Computed values

crystal & space group & system & method & remark & result \\
\hline
TiSn2O6 & P42/mnm & - & DFT (r2SCAN) & - & maximum phonon frequency 778 1/cm; mean vibrational frequency 384 1/cm; Debye temperature from the mean lattice vibrational frequency 736 K; largest gap in the phonon spectrum 0 1/cm; zero-point energy correction 71.3 meV/atom; specific heat at constant volume at 298 K 0.437 kJ/(kg K) \\
InLuOSe$_2$ & No. 129 & keeping the LaInOSe$_2$ lattice & DFT (r2SCAN) & without LO-TO splitting & top zone-centre optical mode 434 1/cm \\
RbTl3Cr2V2Cl12 & Pm & neutral V vacancy, V-rich & DFT (r2SCAN) & - & defect formation energy 1.31 eV \\
CaBa$_3$Sb$_2$O$_9$ & No. 164 & - & hybrid DFT (HSE06) & - & theoretical band gap 2.77 eV \\
CdMgGe$_2$As$_4$ & No. 82 & lithium dopant on a magnesium site, under the most favorable growth conditions for the defect & r²SCAN+rVV10 with HSE06 band edges & - & E$_{form}$ (E$_F$ at midgap) 0.52 eV \\
IrSbSe$_4$ & No. 62 & - & vdW-DF-cx & - & net magnetic moment μ 0.00 Bohr magnetons per atom \\
SnZn$_2$SiAs$_4$ & No. 121 & +1.6% biaxial strain in (001), no Poisson relaxation & DFT (PBEsol) & - & strain energy E$_s$ 5.291 meV/atom; average in-plane stress (σ$_{xx}$ + σ$_{yy}$)/2 (tensile > 0) 2.235 GPa \\
Sr3PtAg & Cmmm & - & DFT (r2SCAN) & - & maximum ρλ over the transport axes 82.9 ×10⁻¹⁶ Ω m² \\